At the r2SCAN with HSE06 band edges level, substitutional carbon on the nitrogen site in CaMg₃SiN₄ [I4₁/a] (Wyckoff position 16f (0.05, 0.43, 0.7)) shows a zero-phonon transition energy for electron capture by the q = 0 defect of 2.04 eV, a reorganisation energy λ for electron capture by a centre of charge 0 of 0.76 eV, an average phonon energy ⟨ħω⟩ for electron trapping at a defect of charge 0 of 68 meV, a lower bound on the Huang–Rhys factor S for electron capture in charge state 0 of 11.2, a classical energy barrier to non-radiative electron capture by the defect in charge state 0 of 0.55 eV and a luminescence band maximum for radiative capture of an electron by the defect with charge 0 of 1.29 eV.
At the r2SCAN with HSE06 band edges level, a native oxygen interstitial in TiGeO₄ [P2₁/c] (remark: further charges may be stable) shows a ZPL energy for hole capture by the -2 charge state of 1.62 eV and a classical barrier height Eb for nonradiative h⁺ capture at q = -2 of 0.04 eV.
According to r2SCAN with HSE06 band edges, Mg vacancy in Mg2GaPN4 [Pmn21] has a zero-phonon transition energy for electron capture by the q = -1 defect of 2.14 eV, a reorganisation energy λ for electron capture by a centre of charge -1 of 0.68 eV, an average phonon energy ⟨ħω⟩ for electron trapping at a defect of charge -1 of 84 meV, a lower bound on the Huang–Rhys factor S for electron capture in charge state -1 of 8.1, a classical energy barrier to non-radiative electron capture by the defect in charge state -1 of 0.78 eV and a luminescence band maximum for radiative capture of an electron by the defect with charge -1 of 1.45 eV.
According to r2SCAN with HSE06 band edges, a vacant silicon site in chalcopyrite-type BeSiP₂ (remark: further charges may be stable) has a zero-phonon transition energy for electron capture by the q = +1 defect of 0.94 eV, a reorganisation energy λ for electron capture by a centre of charge +1 of 0.38 eV, an average phonon energy ⟨ħω⟩ for electron trapping at a defect of charge +1 of 33 meV, a lower bound on the Huang–Rhys factor S for electron capture in charge state +1 of 11.4, a classical energy barrier to non-radiative electron capture by the defect in charge state +1 of 0.21 eV and a luminescence band maximum for radiative capture of an electron by the defect with charge +1 of 0.56 eV.
According to r2SCAN+rVV10 with HSE06 band edges, a native chlorine interstitial in ScOCl (scandium oxychloride) [Pmmn] has a zero-phonon transition energy for electron capture by the q = 0 defect of 3.88 eV, a reorganisation energy λ for electron capture by a centre of charge 0 of 1.43 eV, a luminescence band maximum for radiative capture of an electron by the defect with charge 0 of 2.46 eV and an emission bandwidth at 300 K for electron capture by a center of charge 0 of 0.69 eV.
According to r2SCAN+rVV10 with HSE06 band edges, substitutional bromine on the tellurium site in BaTe₂ (barium ditelluride) [I4/mcm] has a zero-phonon transition energy for electron capture by the q = 0 defect of 0.85 eV, a reorganisation energy λ for electron capture by a centre of charge 0 of 0.37 eV, an average phonon energy ⟨ħω⟩ for electron trapping at a defect of charge 0 of 12 meV, a lower bound on the Huang–Rhys factor S for electron capture in charge state 0 of 29.8, a classical energy barrier to non-radiative electron capture by the defect in charge state 0 of 0.16 eV and a luminescence band maximum for radiative capture of an electron by the defect with charge 0 of 0.48 eV.
At the HSE06 level, a native oxygen interstitial in ordered Sn₀.₇₅Ge₀.₂₅O₂ [Immm] shows a zero-phonon transition energy for electron capture by the q = +1 defect of 2.08 eV, a reorganisation energy λ for electron capture by a centre of charge +1 of 1.55 eV, an average phonon energy ⟨ħω⟩ for electron trapping at a defect of charge +1 of 91 meV, a lower bound on the Huang–Rhys factor S for electron capture in charge state +1 of 17.2 and a classical energy barrier to non-radiative electron capture by the defect in charge state +1 of 0.04 eV.
At the r2SCAN with HSE06 band edges level, substitutional magnesium on the scandium site in thortveitite (scandium disilicate) (remark: further charges may be stable) shows a zero-phonon transition energy for electron capture by the q = 0 defect of 4.84 eV, a reorganisation energy λ for electron capture by a centre of charge 0 of 1.36 eV, an average phonon energy ⟨ħω⟩ for electron trapping at a defect of charge 0 of 76 meV, a lower bound on the Huang–Rhys factor S for electron capture in charge state 0 of 18.0, a classical energy barrier to non-radiative electron capture by the defect in charge state 0 of 2.22 eV and a luminescence band maximum for radiative capture of an electron by the defect with charge 0 of 3.48 eV.
At the r2SCAN with HSE06 band edges level, O vacancy in ilmenite-type ZnTiO3 [R-3] (remark: further charges may be stable) shows a ZPL energy for hole capture by the 0 charge state of 3.24 eV, a dFC (hole capture, initial charge state 0) of 1.23 eV, an average phonon energy for hole capture in charge state 0 of 42 meV, a lower-bound Huang-Rhys factor for capture of a hole by the defect with charge 0 of 29.3, a classical barrier height Eb for nonradiative h⁺ capture at q = 0 of 0.81 eV and a luminescence band maximum for radiative capture of a hole by the defect with charge 0 of 2.01 eV.
According to r2SCAN with HSE06 band edges, a vacant magnesium site in anti-bixbyite magnesium arsenide has a zero-phonon transition energy for electron capture by the q = -1 defect of 1.12 eV, a reorganisation energy λ for electron capture by a centre of charge -1 of 0.29 eV, an average phonon energy ⟨ħω⟩ for electron trapping at a defect of charge -1 of 33 meV, a lower bound on the Huang–Rhys factor S for electron capture in charge state -1 of 8.8, a classical energy barrier to non-radiative electron capture by the defect in charge state -1 of 0.61 eV and a luminescence band maximum for radiative capture of an electron by the defect with charge -1 of 0.84 eV.
At the r2SCAN with HSE06 band edges level, hydrogen in an interstitial position in ZnTiF₆ (zinc hexafluorotitanate) [R-3] shows a ZPL energy for hole capture by the 0 charge state of 5.39 eV, a dFC (hole capture, initial charge state 0) of 0.71 eV, an average phonon energy for hole capture in charge state 0 of 72 meV, a lower-bound Huang-Rhys factor for capture of a hole by the defect with charge 0 of 9.9, a classical barrier height Eb for nonradiative h⁺ capture at q = 0 of 7.72 eV and a luminescence band maximum for radiative capture of a hole by the defect with charge 0 of 4.68 eV.
According to r2SCAN with HSE06 band edges, substitutional aluminum on the zirconium site in Sr₇Zr(BO₃)₆ [R-3] (remark: further charges may be stable) has a zero-phonon transition energy for electron capture by the q = 0 defect of 4.16 eV, a reorganisation energy λ for electron capture by a centre of charge 0 of 1.35 eV, an average phonon energy ⟨ħω⟩ for electron trapping at a defect of charge 0 of 78 meV, a lower bound on the Huang–Rhys factor S for electron capture in charge state 0 of 17.2, a classical energy barrier to non-radiative electron capture by the defect in charge state 0 of 1.46 eV and a luminescence band maximum for radiative capture of an electron by the defect with charge 0 of 2.81 eV.
According to r2SCAN with HSE06 band edges, Si on Sb's site in Sr2GaSbO6 [I4/m] (remark: further charges may be stable) has a zero-phonon transition energy for electron capture by the q = 0 defect of 1.84 eV, a reorganisation energy λ for electron capture by a centre of charge 0 of 1.27 eV, an average phonon energy ⟨ħω⟩ for electron trapping at a defect of charge 0 of 56 meV, a lower bound on the Huang–Rhys factor S for electron capture in charge state 0 of 22.7 and a classical energy barrier to non-radiative electron capture by the defect in charge state 0 of 0.06 eV.
At the r2SCAN with HSE06 band edges level, a vacant antimony site in Nb₂Ir₂GaSb [I-42d] shows a ZPL energy for hole capture by the 0 charge state of 0.50 eV, a dFC (hole capture, initial charge state 0) of 0.07 eV, a luminescence band maximum for radiative capture of a hole by the defect with charge 0 of 0.43 eV and a PL FWHM (300 K, hole capture, initial charge 0) of 0.14 eV.
According to r2SCAN with HSE06 band edges, substitutional nickel on the zinc site in ordered ZnSe₀.₇₅S₀.₂₅ [R3m] (Wyck. 3a, frac. coords. 0 0 0.25) has a ZPL energy for hole capture by the -1 charge state of 1.85 eV, a dFC (hole capture, initial charge state -1) of 0.21 eV, an average phonon energy for hole capture in charge state -1 of 22 meV, a lower-bound Huang-Rhys factor for capture of a hole by the defect with charge -1 of 9.5, a classical barrier height Eb for nonradiative h⁺ capture at q = -1 of 3.17 eV and a luminescence band maximum for radiative capture of a hole by the defect with charge -1 of 1.64 eV.
At the r2SCAN with HSE06 band edges level, a hafnium-on-calcium antisite in Ca₂Al₂Hf₂O₉ [Pbcn] shows a ZPL energy for hole capture by the +1 charge state of 5.33 eV, a dFC (hole capture, initial charge state +1) of 0.95 eV, an average phonon energy for hole capture in charge state +1 of 70 meV, a lower-bound Huang-Rhys factor for capture of a hole by the defect with charge +1 of 13.6 and a luminescence band maximum for radiative capture of a hole by the defect with charge +1 of 4.38 eV.
According to r2SCAN+rVV10 with HSE06 band edges, S vacancy in Ge4SeS3 [P-1] (site 2i at 0.3 0.81 0.85) (remark: further charges may be stable) has a zero-phonon transition energy for electron capture by the q = -1 defect of 0.85 eV and an average phonon energy ⟨ħω⟩ for electron trapping at a defect of charge -1 of 18 meV.
At the r2SCAN+rVV10 with HSE06 band edges level, substitutional oxygen on the nitrogen site in PNF₂ [Cmc2₁] (remark: further charges may be stable) shows a zero-phonon transition energy for electron capture by the q = 0 defect of 3.88 eV, a reorganisation energy λ for electron capture by a centre of charge 0 of 2.25 eV, an average phonon energy ⟨ħω⟩ for electron trapping at a defect of charge 0 of 77 meV, a classical energy barrier to non-radiative electron capture by the defect in charge state 0 of 0.29 eV, a luminescence band maximum for radiative capture of an electron by the defect with charge 0 of 1.63 eV and an emission bandwidth at 300 K for electron capture by a center of charge 0 of 1.03 eV.
According to r2SCAN with HSE06 band edges, a vacant aluminum site in ordered Ga₀.₂₅Al₁.₇₅O₃ [R-3] (Wyckoff position 18f (0.0, 0.5, 0.15)) has a zero-phonon transition energy for electron capture by the q = -2 defect of 4.06 eV, a reorganisation energy λ for electron capture by a centre of charge -2 of 1.46 eV, an average phonon energy ⟨ħω⟩ for electron trapping at a defect of charge -2 of 81 meV, a lower bound on the Huang–Rhys factor S for electron capture in charge state -2 of 18.1, a classical energy barrier to non-radiative electron capture by the defect in charge state -2 of 1.16 eV and a luminescence band maximum for radiative capture of an electron by the defect with charge -2 of 2.60 eV.
According to r2SCAN+rVV10 with HSE06 band edges, substitutional europium on the indium site in ZnInAsTe [R3m] (remark: further charges may be stable) has a ZPL energy for hole capture by the -1 charge state of 0.74 eV, a dFC (hole capture, initial charge state -1) of 0.07 eV, a luminescence band maximum for radiative capture of a hole by the defect with charge -1 of 0.66 eV and a PL FWHM (300 K, hole capture, initial charge -1) of 0.15 eV.
According to r2SCAN with HSE06 band edges, N on O's site in Li4InAsO6 [C2] (site 4c at 0.22 0.3 0.73) has a zero-phonon transition energy for electron capture by the q = 0 defect of 2.52 eV, a reorganisation energy λ for electron capture by a centre of charge 0 of 1.34 eV, an average phonon energy ⟨ħω⟩ for electron trapping at a defect of charge 0 of 67 meV, a lower bound on the Huang–Rhys factor S for electron capture in charge state 0 of 19.9, a classical energy barrier to non-radiative electron capture by the defect in charge state 0 of 0.26 eV and a luminescence band maximum for radiative capture of an electron by the defect with charge 0 of 1.18 eV.
According to r2SCAN with HSE06 band edges, substitutional fluorine on the oxygen site in BaHI₃O₉ [P2₁/c] (4e (0.34, 0.7, 0.74)) has a ZPL energy for hole capture by the -1 charge state of 2.45 eV, a dFC (hole capture, initial charge state -1) of 1.03 eV, a luminescence band maximum for radiative capture of a hole by the defect with charge -1 of 1.42 eV and a PL FWHM (300 K, hole capture, initial charge -1) of 0.63 eV.
At the r2SCAN+rVV10 with HSE06 band edges level, substitutional fluorine on the sulfur site in Mg₃Se₂S [Cc] shows a ZPL energy for hole capture by the 0 charge state of 3.06 eV, a dFC (hole capture, initial charge state 0) of 0.85 eV, an average phonon energy for hole capture in charge state 0 of 30 meV, a lower-bound Huang-Rhys factor for capture of a hole by the defect with charge 0 of 28.2, a classical barrier height Eb for nonradiative h⁺ capture at q = 0 of 1.42 eV and a luminescence band maximum for radiative capture of a hole by the defect with charge 0 of 2.20 eV.
According to r2SCAN with HSE06 band edges, a nitrogen-on-oxygen antisite in P₄ON₆ [Pnnm] has a zero-phonon transition energy for electron capture by the q = 0 defect of 4.48 eV, a reorganisation energy λ for electron capture by a centre of charge 0 of 0.69 eV, an average phonon energy ⟨ħω⟩ for electron trapping at a defect of charge 0 of 114 meV, a luminescence band maximum for radiative capture of an electron by the defect with charge 0 of 3.79 eV and an emission bandwidth at 300 K for electron capture by a center of charge 0 of 0.67 eV.
According to r2SCAN with HSE06 band edges, a vacant rubidium site in CsRb₂CdH₅ [I4/mcm] (remark: further charges may be stable) has a zero-phonon transition energy for electron capture by the q = 0 defect of 2.93 eV, a reorganisation energy λ for electron capture by a centre of charge 0 of 0.63 eV, an average phonon energy ⟨ħω⟩ for electron trapping at a defect of charge 0 of 58 meV, a classical energy barrier to non-radiative electron capture by the defect in charge state 0 of 2.12 eV, a luminescence band maximum for radiative capture of an electron by the defect with charge 0 of 2.30 eV and an emission bandwidth at 300 K for electron capture by a center of charge 0 of 0.50 eV.
According to r2SCAN with HSE06 band edges, interstitial Ba in BaAgP3O9 [P212121] (remark: further charges may be stable) has a ZPL energy for hole capture by the +1 charge state of 3.20 eV, a dFC (hole capture, initial charge state +1) of 1.16 eV, an average phonon energy for hole capture in charge state +1 of 53 meV, a luminescence band maximum for radiative capture of a hole by the defect with charge +1 of 2.04 eV and a PL FWHM (300 K, hole capture, initial charge +1) of 0.66 eV.
At the r2SCAN with HSE06 band edges level, substitutional potassium on the barium site in Ba₂(BO₃)Br [P-3m1] (2d position, fractional coordinates 1/3, 2/3, 0.7) (remark: further charges may be stable) shows a zero-phonon transition energy for electron capture by the q = 0 defect of 3.83 eV, a reorganisation energy λ for electron capture by a centre of charge 0 of 1.07 eV, an average phonon energy ⟨ħω⟩ for electron trapping at a defect of charge 0 of 76 meV, a lower bound on the Huang–Rhys factor S for electron capture in charge state 0 of 14.0, a classical energy barrier to non-radiative electron capture by the defect in charge state 0 of 1.79 eV and a luminescence band maximum for radiative capture of an electron by the defect with charge 0 of 2.76 eV.
At the r2SCAN with HSE06 band edges level, a tellurium-on-scandium antisite in Sc₆TeO₁₂ [R-3] (remark: further charges may be stable) shows a zero-phonon transition energy for electron capture by the q = +3 defect of 3.13 eV, a reorganisation energy λ for electron capture by a centre of charge +3 of 1.34 eV, an average phonon energy ⟨ħω⟩ for electron trapping at a defect of charge +3 of 70 meV, a lower bound on the Huang–Rhys factor S for electron capture in charge state +3 of 19.3 and a luminescence band maximum for radiative capture of an electron by the defect with charge +3 of 1.79 eV.
According to r2SCAN with HSE06 band edges, Sn on Bi's site in Sr2Bi2O2Se3 [C2/m] (remark: further charges may be stable) has a zero-phonon transition energy for electron capture by the q = 0 defect of 1.27 eV, a reorganisation energy λ for electron capture by a centre of charge 0 of 0.47 eV, an average phonon energy ⟨ħω⟩ for electron trapping at a defect of charge 0 of 24 meV, a lower bound on the Huang–Rhys factor S for electron capture in charge state 0 of 19.8, a classical energy barrier to non-radiative electron capture by the defect in charge state 0 of 0.34 eV and a luminescence band maximum for radiative capture of an electron by the defect with charge 0 of 0.80 eV.
At the r2SCAN with HSE06 band edges level, substitutional antimony on the germanium site in α-cristobalite germanium dioxide shows a ZPL energy for hole capture by the 0 charge state of 3.59 eV, a dFC (hole capture, initial charge state 0) of 1.35 eV, an average phonon energy for hole capture in charge state 0 of 64 meV, a lower-bound Huang-Rhys factor for capture of a hole by the defect with charge 0 of 21.1, a classical barrier height Eb for nonradiative h⁺ capture at q = 0 of 0.94 eV and a luminescence band maximum for radiative capture of a hole by the defect with charge 0 of 2.24 eV.
At the r2SCAN with HSE06 band edges level, substitutional nitrogen on the oxygen site in hexagonal yttrium oxysulfide (remark: further charges may be stable) shows a zero-phonon transition energy for electron capture by the q = 0 defect of 2.98 eV.
At the r2SCAN with HSE06 band edges level, a vacant fluorine site in Li₂HfF₆ (lithium hexafluorohafnate) [P-31m] (remark: further charges may be stable) shows a ZPL energy for hole capture by the 0 charge state of 7.58 eV, a dFC (hole capture, initial charge state 0) of 1.89 eV, an average phonon energy for hole capture in charge state 0 of 49 meV, a lower-bound Huang-Rhys factor for capture of a hole by the defect with charge 0 of 38.3, a classical barrier height Eb for nonradiative h⁺ capture at q = 0 of 4.27 eV and a luminescence band maximum for radiative capture of a hole by the defect with charge 0 of 5.69 eV.